Rb$_4$AgPu$_3$O$_{12}$ [Im$\bar{3}$m] | DFT (r2SCAN) | net magnetic moment μ 0.00 Bohr magnetons per atom